Simulation summary

Q: What does r2SCAN give for AgIn6Sn2 in C2/m, #12?
A: The Vzz(Ag) is -4.40 ×10²¹ V/m², the ηQ(Ag) is 0.77, the Vzz(Sn) is -6.74 ×10²¹ V/m² and the ηQ(Sn) is 0.05.

Q: What does r2SCAN give for Pd8GaTe2 in Immm, #71?
A: The Vzz(Ga) is 5.32 ×10²¹ V/m², the ηQ(Ga) is 0.67, the magnitude of e²qQ/h at the Ga site is 22.0 MHz, the Ga NQR frequency ν_NQR (highest line) is 11.8 MHz, the Vzz(Te) is -2.40 ×10²¹ V/m² and the ηQ(Te) is 0.75.

Q: What does r2SCAN give for MnFe3 in I4/mmm, #139?
A: The Vzz(Mn) is 0.34 ×10²¹ V/m², the ηQ(Mn) is 0.00, the magnitude of e²qQ/h at the Mn site is 2.69 MHz and the Mn NQR frequency ν_NQR (highest line) is 0.806 MHz.

Q: What does r2SCAN give for Zr6MoRh in I4/mmm?
A: The Vzz(Mo) is -2.91 ×10²¹ V/m², the ηQ(Mo) is 0.00, the magnitude of e²qQ/h at the Mo site is 1.55 MHz, the Mo NQR frequency ν_NQR (highest line) is 0.464 MHz, the Vzz(Rh) is 4.77 ×10²¹ V/m² and the ηQ(Rh) is 0.00.

Task: estimate the r2SCAN result for CaPdCuAs2 in I-4m2, #119.
Answer: Vzz(Ca) -0.40 ×10²¹ V/m², ηQ(Ca) 0.00, magnitude of e²qQ/h at the Ca site 0.394 MHz, Ca NQR frequency ν_NQR (highest line) 0.084 MHz, Vzz(Cu) -0.05 ×10²¹ V/m² and ηQ(Cu) 0.00

Q: What does r2SCAN give for W3FeB4 in Pmm2, #25?
A: The Vzz(Fe) is 3.62 ×10²¹ V/m² and the ηQ(Fe) is 0.50.

Task: estimate the r2SCAN result for La3Sc in C2/m, #12.
Answer: Vzz(Sc) 0.80 ×10²¹ V/m², ηQ(Sc) 0.17, magnitude of e²qQ/h at the Sc site 4.26 MHz and Sc NQR frequency ν_NQR (highest line) 0.910 MHz

Q: What does r2SCAN give for Fe5Ni6Zn in Immm, #71?
A: The Vzz(Zn) is -0.57 ×10²¹ V/m², the ηQ(Zn) is 0.14, the magnitude of e²qQ/h at the Zn site is 1.69 MHz and the Zn NQR frequency ν_NQR (highest line) is 0.504 MHz.

Q: What does r2SCAN give for ScZrPt2 in Amm2, #38?
A: The Vzz(Sc) is 1.09 ×10²¹ V/m², the ηQ(Sc) is 0.56, the magnitude of e²qQ/h at the Sc site is 5.80 MHz, the Sc NQR frequency ν_NQR (highest line) is 1.20 MHz and the Vzz(Zr) is -0.45 ×10²¹ V/m².

Q: What does r2SCAN give for CaSbAsO6 in P-31c, #163?
A: The Vzz(O) is -10.4 ×10²¹ V/m², the ηQ(O) is 0.91, the magnitude of e²qQ/h at the O site is 6.42 MHz and the O NQR frequency ν_NQR (highest line) is 1.72 MHz.

Q: What does r²SCAN+U give for yttrium nickelate (YNiO3) in R-3c, #167?
A: The Vzz(O) is 10.6 ×10²¹ V/m², the ηQ(O) is 0.08, the magnitude of e²qQ/h at the O site is 6.58 MHz and the O NQR frequency ν_NQR (highest line) is 1.97 MHz.

Q: What does r2SCAN give for BaYb6Si7O24 in P21/m?
A: The Vzz(Ba) is 7.97 ×10²¹ V/m², the ηQ(Ba) is 0.07, the magnitude of e²qQ/h at the Ba site is 45.5 MHz and the Ba NQR frequency ν_NQR (highest line) is 22.8 MHz.

Q: What does r2SCAN give for Sc3MgPt2 in Pmc21, #26?
A: The Vzz(Mg) is -0.30 ×10²¹ V/m², the ηQ(Mg) is 0.73, the magnitude of e²qQ/h at the Mg site is 1.45 MHz and the Mg NQR frequency ν_NQR (highest line) is 0.402 MHz.

Q: What does r²SCAN+rVV10 give for Y5In2Bi2 in Cmce, #64?
A: The Vzz(In) is 10.0 ×10²¹ V/m², the ηQ(In) is 0.12, the magnitude of e²qQ/h at the In site is 187 MHz, the In NQR frequency ν_NQR (highest line) is 31.1 MHz, the Vzz(Bi) is 5.43 ×10²¹ V/m² and the ηQ(Bi) is 0.88.

Task: estimate the r2SCAN result for Cu5ZnGa2 in I4/mmm, #139.
Answer: Vzz(Zn) -1.10 ×10²¹ V/m², ηQ(Zn) 0.00, magnitude of e²qQ/h at the Zn site 3.23 MHz, Zn NQR frequency ν_NQR (highest line) 0.970 MHz, Vzz(Ga) -1.41 ×10²¹ V/m² and ηQ(Ga) 0.85

Task: estimate the r²SCAN+U result for Tl2Cu3RhF12 in C2/m, #12.
Answer: Vzz(Tl) 2.84 ×10²¹ V/m², ηQ(Tl) 0.08, Vzz(Rh) -25.8 ×10²¹ V/m² and ηQ(Rh) 0.13

Task: estimate the r2SCAN result for LaMnAgSi2 in I-4m2, #119.
Answer: Vzz(La) 3.26 ×10²¹ V/m², ηQ(La) 0.00, magnitude of e²qQ/h at the La site 16.2 MHz, La NQR frequency ν_NQR (highest line) 3.48 MHz, Vzz(Mn) -2.37 ×10²¹ V/m² and ηQ(Mn) 0.00

Q: What does r²SCAN+rVV10 give for CsBa2US5 in Immm, #71?
A: The Vzz(Cs) is 7.43 ×10²¹ V/m², the ηQ(Cs) is 0.18, the magnitude of e²qQ/h at the Cs site is 0.616 MHz, the Cs NQR frequency ν_NQR (highest line) is 0.132 MHz, the Vzz(Ba) is -5.84 ×10²¹ V/m² and the ηQ(Ba) is 0.57.

Q: What does r²SCAN+rVV10 give for AgGaSiSe4 in I-4?
A: The Vzz(Ag) is 5.62 ×10²¹ V/m², the ηQ(Ag) is 0.00, the Vzz(Ga) is 1.96 ×10²¹ V/m², the ηQ(Ga) is 0.00, the magnitude of e²qQ/h at the Ga site is 8.12 MHz and the Ga NQR frequency ν_NQR (highest line) is 4.06 MHz.

Task: estimate the r²SCAN+rVV10 result for BaPdBiSb in Cmcm, #63.
Answer: Vzz(Sb) 33.7 ×10²¹ V/m², ηQ(Sb) 0.65, magnitude of e²qQ/h at the Sb site 442 MHz and Sb NQR frequency ν_NQR (highest line) 124 MHz

Task: estimate the r2SCAN result for MgIn3Sn in P21/c.
Answer: Vzz(Mg) -0.64 ×10²¹ V/m², ηQ(Mg) 0.58, magnitude of e²qQ/h at the Mg site 3.07 MHz, Mg NQR frequency ν_NQR (highest line) 0.870 MHz, Vzz(Sn) 11.8 ×10²¹ V/m² and ηQ(Sn) 0.93

Q: What does r2SCAN give for silver indium diphosphate (AgInP2O7) in P21/c, #14?
A: The Vzz(Ag) is -7.93 ×10²¹ V/m², the ηQ(Ag) is 0.16, the Vzz(In) is 2.88 ×10²¹ V/m², the ηQ(In) is 0.45, the magnitude of e²qQ/h at the In site is 53.8 MHz and the In NQR frequency ν_NQR (highest line) is 8.82 MHz.

Task: estimate the r2SCAN result for BaAlB4O8(OH)·H2O in C2/c, #15.
Answer: Vzz(Ba) 9.95 ×10²¹ V/m², ηQ(Ba) 0.65, magnitude of e²qQ/h at the Ba site 56.8 MHz, Ba NQR frequency ν_NQR (highest line) 30.3 MHz, Vzz(Al) -0.70 ×10²¹ V/m² and ηQ(Al) 0.38

Q: What does r2SCAN give for NbV7Mo4 in P-1, #2?
A: The Vzz(Nb) is -4.68 ×10²¹ V/m², the ηQ(Nb) is 0.86, the magnitude of e²qQ/h at the Nb site is 36.2 MHz and the Nb NQR frequency ν_NQR (highest line) is 5.66 MHz.

Q: What does r2SCAN give for SrSiS3 in C2/m, #12?
A: The Vzz(Sr) is 4.04 ×10²¹ V/m², the ηQ(Sr) is 0.07, the magnitude of e²qQ/h at the Sr site is 29.8 MHz, the Sr NQR frequency ν_NQR (highest line) is 4.97 MHz, the Vzz(Si) is -2.84 ×10²¹ V/m² and the ηQ(Si) is 0.95.

Q: What does r2SCAN give for vlodavetsite (Ca2Al(SO4)2ClF2·4H2O)?
A: The Vzz(Ca) is -0.29 ×10²¹ V/m², the ηQ(Ca) is 0.00, the magnitude of e²qQ/h at the Ca site is 0.289 MHz, the Ca NQR frequency ν_NQR (highest line) is 0.062 MHz, the Vzz(Al) is -1.13 ×10²¹ V/m² and the ηQ(Al) is 0.00.

Q: What does r²SCAN+rVV10 give for Cs3AsO3S in P21/m, #11?
A: The Vzz(As) is 5.07 ×10²¹ V/m², the ηQ(As) is 0.23, the magnitude of e²qQ/h at the As site is 38.1 MHz, the As NQR frequency ν_NQR (highest line) is 19.2 MHz, the Vzz(S) is 17.8 ×10²¹ V/m² and the ηQ(S) is 0.01.

Task: estimate the r²SCAN+rVV10 result for AcSiS3 in P21/c, #14.
Answer: Vzz(Ac) -11.7 ×10²¹ V/m², ηQ(Ac) 0.79, Vzz(Si) -3.35 ×10²¹ V/m² and ηQ(Si) 0.53

Task: estimate the r2SCAN result for SrCaAl in Pnma, #62.
Answer: Vzz(Sr) 2.89 ×10²¹ V/m², ηQ(Sr) 0.40, magnitude of e²qQ/h at the Sr site 21.3 MHz, Sr NQR frequency ν_NQR (highest line) 3.51 MHz, Vzz(Ca) 1.60 ×10²¹ V/m² and ηQ(Ca) 0.45

Task: estimate the r²SCAN+U result for Sr2CrMoO6 in P21/c, #14.
Answer: Vzz(Sr) -1.84 ×10²¹ V/m², ηQ(Sr) 0.89, magnitude of e²qQ/h at the Sr site 13.6 MHz, Sr NQR frequency ν_NQR (highest line) 2.11 MHz, Vzz(Cr) 3.15 ×10²¹ V/m² and ηQ(Cr) 0.43

Q: What does r2SCAN give for Ca2AgAu3Sn4 in P-4m2, #115?
A: The Vzz(Ca) is 1.02 ×10²¹ V/m², the ηQ(Ca) is 0.09, the magnitude of e²qQ/h at the Ca site is 1.01 MHz, the Ca NQR frequency ν_NQR (highest line) is 0.215 MHz, the Vzz(Ag) is -2.23 ×10²¹ V/m² and the ηQ(Ag) is 0.00.

Task: estimate the r2SCAN result for La3Pd4 in R-3, #148.
Answer: Vzz(La) -5.98 ×10²¹ V/m², ηQ(La) 0.85, magnitude of e²qQ/h at the La site 29.8 MHz and La NQR frequency ν_NQR (highest line) 5.90 MHz